Computed values

LaPt2Si2 [I4/mmm, No. 139] by DFT-r2SCAN → conventional cell volume (Z = 2) 183.5 Å³
Rh2ZnTe [R-3m, No. 166] by DFT-r2SCAN → conventional cell volume (hexagonal axes) 400.1 Å³, number of atoms in the cell 24, volume per atom 16.67 Å³
PbZn4S3Se2 [Imm2, No. 44] by r2SCAN+rVV10 → conventional cell volume (Z = 2) 461.1 Å³, volume per atom 23.06 Å³
Cs3CdPb2F9 [P-3m1, No. 164] by PW91 → conventional cell volume (Z = 1) 326.0 Å³
ordered MgMnSi0.75Ge0.25 [I4mm, No. 107] by DFT (LDA) (remark: not the ground state) → conventional cell volume 354.5 Å³, number of atoms in the cell 24
CdHg2Zn3Se3Te3 [P31m, No. 157] by DFT-r2SCAN → conventional cell volume 345.2 Å³, number of formula units Z 1
ordered Zn3P0.5As1.5 [R-3m, No. 166] by PBE+D3(BJ) → conventional cell volume (hexagonal axes, 30 atoms) 587.6 Å³, volume per atom 19.59 Å³
PdBe16Sn8Ge7As32 [P2, No. 3] by DFT-r2SCAN → conventional cell volume 1341 Å³, number of atoms in the cell 64
RbPHSe3 [C2/m, No. 12] by r2SCAN+rVV10 → conventional cell volume 623.8 Å³, number of formula units Z 4
InGaN2 [P3m1, No. 156] by PBEsol+D3(BJ) → conventional cell volume 53.48 Å³, number of formula units Z 1, volume per atom 13.37 Å³
La2Au6Zn [P-3m1, No. 164] by HISS → conventional cell volume 196.1 Å³, number of atoms in the cell 9
MnReCl6 [R3, No. 146] by r2SCAN+U → conventional cell volume (hexagonal axes, 24 atoms) 580.6 Å³